Calculated properties

NiPTe (Pmn21); r2SCAN meta-GGA; field gradient Vzz (Te): -20.8 ×10²¹ V/m²; field gradient's asymmetry (Te): 0.63
SrMgAu$_{2}$Ge$_{2}$ (P$\bar{3}$m1); r2SCAN meta-GGA; mean Bader charge (Sr): 1.41 e; mean Bader charge (Mg): 1.65 e; mean Bader charge (Au): -1.22 e; mean Bader charge (Ge): -0.31 e
In$_{3}$AlP$_{4}$ (P$\bar{4}$3m), Mg incorporated on the In sublattice; r2SCAN with HSE06 band edges; transition level above valence band (0/-1): 0.08 eV; transition level below conduction band (0/-1): 1.92 eV
MgNi26Pd2In8Ga3N8 (Pm); r2SCAN meta-GGA; energy above competing phases: 86 meV/atom
Mo3InO9 (P6mm); r2SCAN meta-GGA; magnetic moment: 0.08 μB per atom
zinc chromite (100) (Fd$\bar{3}$m) covered by aluminum (100) (Fm$\bar{3}$m); r2SCAN+rVV10; shortest distance across: 1.72 Å; interface dipole: -0.625 eV
K$_{2}$CuTaS$_{4}$ (Fddd); r2SCAN+rVV10; shear modulus: 11.9 GPa; Young's modulus: 30.8 GPa; Poisson ratio: 0.29; density: 3.65 g/cm³; hydrostatic bulk modulus: 22.7 GPa; universal anisotropy index: 1.9
Ca$_{3}$Al$_{2}$O$_{6}$ (I4/mmm), Al vacancy defect, under the most favorable growth conditions for the defect; r2SCAN with HSE06 band edges; formation energy with Fermi level at valence band top (charge 0): 4.76 eV; formation energy with Fermi level at valence band top (charge -2): 5.42 eV; formation energy with Fermi level at valence band top (charge -3): 6.80 eV